With PBEsol, we obtain for rock-salt LiBr [Fm-3m, #225] a unit cell volume (8 atoms) of 158.3 Å³ and a volume per atom of 19.79 Å³.